Computed values

According to r²SCAN, Al$_{5}$Cu$_{5}$Sr$_{2}$ in Pmmm, no. 47 has an interband imaginary permittivity ε″ at 3 eV of 11 and an interband imaginary permittivity ε″ at 5 eV of 6.5.